Calculated properties

* Tl-In-Bi compound TlInBi (P6_3/mmc): r2SCAN total magnetic moment 0.00 μB per formula unit
* lithium thallium sulfide LiTlS2 (R-3m): r2SCANh total magnetic moment 0.00 μB per formula unit
* Sc2Zn2Ba3As2O5 (I4/mmm): HSE06 total magnetic moment 0.00 μB per formula unit
* manganese rhodium silicide Mn3RhSi (P2_1): PBE total magnetic moment 0.00 μB per formula unit